DFT results

Within DFT-PBEsol, TaNi3 (Fmmm) is found to have a unit cell volume (16 atoms) of 190.4 Å³ and a volume per atom of 11.90 Å³.

Within DFT-PBEsol, Mg$_{6}$CuGa$_{2}$ (P$\bar{6}$2m) is found to have a cell volume V (9 atoms) of 169.6 Å³ and a volume per atom of 18.85 Å³.

Ga3AlNSb3 (R3m) was studied in SevenNet-l3i5 (machine-learned potential), where its conventional cell volume (hexagonal axes) equals 585.3 Å³ and its number of formula units Z equals 3.

Ti$_{4}$MnCo (Cmmm) was studied in MACE-MPA-0 (machine-learned potential), where its conventional cell volume equals 171.7 Å³ and its number of atoms in the cell equals 12.

Within DFT-HSE06, V$_{2}$Ni$_{3}$ (I4/mmm) is found to have a volume of the conventional unit cell (Z = 2) of 112.6 Å³ and a volume per atom of 11.26 Å³.

Ti3Cu2 (I4/mmm) was studied in DFT-r2SCAN, where its volume of the unit cell (10 atoms) equals 147.3 Å³ and its volume per atom equals 14.73 Å³.

HgTl$_{3}$Bi (R3m) was studied in r2SCAN+rVV10, where its cell volume (hexagonal axes) equals 438.8 Å³ and its number of atoms in the cell equals 15.

Within SCAN+rVV10, AsN (C2/m) is found to have a unit cell volume of 182.2 Å³ and a number of atoms in the cell of 8.

La3RuZn2 (P4/mmm) was studied in BEEF-vdW, where its unit-cell volume (Z = 1) equals 155.2 Å³ and its volume per atom equals 25.87 Å³.

Within r2SCAN+U, MnTeO$_{3}$ (Pnma) is found to have a unit cell volume (Z = 4) of 262.8 Å³.

Within DFT (LDA), Pb$_{3}$C$_{2}$Ge (P3m1) is found to have a unit cell volume (Z = 2) of 258.3 Å³.

Within r2SCAN+D3(BJ)-ATM, brookite TiO$_{2}$ is found to have a cell volume (Z = 8) of 255.9 Å³ and a volume per atom of 10.66 Å³.

HfZn$_{2}$Ga (P4/mmm) was studied in DFT-r2SCAN, where its unit cell volume equals 63.96 Å³ and its number of formula units Z equals 1.

Within WC, TiPtSi (Pnma) is found to have a unit cell volume (Z = 4) of 175.9 Å³.

TaO$_{4}$ (P4/mcc) was studied in DFT-PBEsol, where its unit cell volume equals 105.1 Å³ and its number of atoms in the cell equals 10.

rock-salt ZnTe (Fm$\bar{3}$m) was studied in DFT-PBEsol, where its unit-cell volume equals 181.4 Å³, its number of atoms in the cell equals 8 and its volume per atom equals 22.67 Å³.